Computed values

[r2SCAN] S1 Se3 Sn2 (C2, monoclinic): unit cell volume = 380.1 Å³, number of atoms in the cell = 12
[MACE-MPA-0 (machine-learned potential)] Y2ScAlO6 (P4/mmm): unit cell volume (10 atoms) = 115.7 Å³
[PBEsol] Ni7 Pt1 (C2/m, monoclinic): volume of the unit cell = 177.0 Å³, number of formula units Z = 2, volume per atom = 11.06 Å³
[PET-OMat-S (machine-learned potential)] Au3 Ni1 (P4/mmm, tetragonal): volume of the conventional unit cell = 64.33 Å³, number of atoms in the cell = 4
[r2SCAN] Au3 Cs3 P2 (R-3m, rhombohedral): unit cell volume (hexagonal axes, 24 atoms) = 783.5 Å³
[rSCAN] C15 ZrNi2: volume of the conventional unit cell = 329.4 Å³, number of formula units Z = 8
[r2SCAN] O12 Se1 W3 (R-3, rhombohedral): unit cell volume (hexagonal axes) = 569.0 Å³, number of atoms in the cell = 48
[MACE-MPA-0 (machine-learned potential)] Hf2 Ni4 Si4 Zr1 (Immm, orthorhombic): unit cell volume (22 atoms) = 313.1 Å³
[PBEsol] Al4 Co1 Cu1 Ru2 (Amm2, orthorhombic): unit cell volume = 202.4 Å³, number of formula units Z = 2
[PBEsol] Al1 As5 Ga2 In2 (I-4m2, tetragonal): volume of the conventional unit cell = 495.7 Å³, number of formula units Z = 2
[HSE06] Cr1 Ni1 (P4/mmm, tetragonal): cell volume = 21.30 Å³, number of atoms in the cell = 2
[r2SCAN+D3] La5 Si3 (I4/mcm, tetragonal): unit cell volume = 887.0 Å³, number of atoms in the cell = 32
[rev-vdW-DF2] Se1 Te1 W1 (P-3m1, trigonal): volume of the conventional unit cell = 137.8 Å³, number of atoms in the cell = 6
[SevenNet-0 (machine-learned potential)] Al5 Co1 Rh4 (P4/mmm, tetragonal): cell volume (Z = 1) = 132.0 Å³
[PET-OMat-S (machine-learned potential)] HfZr2TaN4 (P3m1): unit cell volume = 92.88 Å³, number of atoms in the cell = 8
[PET-OMat-S (machine-learned potential)] Co1 Mn2 Ni1 (P4/mmm, tetragonal): unit cell volume (Z = 1) = 48.22 Å³
[GFN1-xTB (tight binding)] Ge5 Si4 Sn1 (I-4m2, tetragonal): volume of the unit cell = 479.6 Å³, number of formula units Z = 2
[PET-OMat-S (machine-learned potential)] C1 W1 (P63mc, hexagonal): unit cell volume (Z = 2) = 51.25 Å³
[r2SCAN+rVV10] Ir5 Sb3 Se2 Te5 (Cm, monoclinic): volume of the unit cell = 686.1 Å³, number of formula units Z = 2, volume per atom = 22.87 Å³
[MACE-MPA-0 (machine-learned potential)] Ge2 Ni2 S1 Te3 (R3m, rhombohedral) (remark: doubtful: it relaxed to a cell whose proportions differ from the given one's by over 8%): unit cell volume (hexagonal axes) = 585.9 Å³, number of formula units Z = 3
[MACE-MPA-0 (machine-learned potential)] TlInS2-II (R-3m, rhombohedral): conventional cell volume (hexagonal axes, 12 atoms) = 297.6 Å³
[r2SCAN] Ta3 Te6 Zn1 (P6322, hexagonal): volume of the conventional unit cell (Z = 2) = 514.2 Å³
[LDA] Si1 Sn1 (P-6m2, hexagonal): unit cell volume = 104.5 Å³, number of formula units Z = 2, volume per atom = 26.12 Å³
[HSE06] Cu1 Se3 Tl1 Zr1 (Cmcm, orthorhombic): volume of the conventional unit cell (24 atoms) = 582.0 Å³
[r2SCAN+rVV10] Ti2CSb2 (I4/mmm): unit-cell volume (Z = 2) = 218.2 Å³, volume per atom = 21.82 Å³
[PET-OMAD-S (machine-learned potential)] Ag3 Cu1 Si4 Zr2 (C222, orthorhombic): volume of the conventional unit cell (Z = 2) = 319.3 Å³
[PET-MAD-S 1.6+D3(BJ) (machine-learned potential)] Cd1 Cu2 S2 Se2 Si1 (P1, triclinic): volume of the conventional unit cell = 162.3 Å³, number of atoms in the cell = 8
[SevenNet-0+D3(BJ) (machine-learned potential)] C20H18 (C2, monoclinic): unit cell volume = 653.2 Å³, number of atoms in the cell = 76
[PBE] L12 HfAl3 (Pm-3m): cell volume V (4 atoms) = 68.40 Å³, volume per atom = 17.10 Å³
[SevenNet-l3i5 (machine-learned potential)] GeSiCSn (P3m1): cell volume (8 atoms) = 150.3 Å³
[r2SCAN] Li2Ge2Te3 (C2/m): unit cell volume (14 atoms) = 401.9 Å³, volume per atom = 28.70 Å³
[MACE-MPA-0 (machine-learned potential)] La2 Pd3 (Immm, orthorhombic): unit cell volume = 232.3 Å³, number of formula units Z = 2